* C14H12CdN4O2S2 in P-1, No. 2: r²SCAN+rVV10 E_above_hull 262 meV per atom, atomization energy per atom 4.91 eV per atom, mass per unit volume 1.87 g/cc
* InGaZnO4 glass, sodium on the zinc site, site average: DFT-r2SCAN (remark: the same calculation in HSE06 failed its lab check; a learned potential made the glass) (0/-) level relative to the valence band maximum 0.15 eV
* (NH4)2S2O8 in P2_1/c, No. 14: r²SCAN+rVV10 mean Bader basin volume V_Bader of N 14.1 Å3, mean Bader basin volume V_Bader of H 2.5 Å3, mean Bader basin volume V_Bader of S 3.9 Å3, mean Bader basin volume V_Bader of O 15.5 Å3
* Ti2MnGa in F-43m, double counting: fixed, bands: pbesol, kelvin: 300: PBEsol+DMFT at 300 K with a fixed double counting, paramagnetic paramagnetic DMFT band gap 0.0 eV, max. long-lived local moment m_z (DMFT, PM phase) 0.40 Bohr magnetons, largest equal-time local moment ⟨m_z²⟩^(1/2) from dynamical mean-field theory (DMFT) 2.44 Bohr magnetons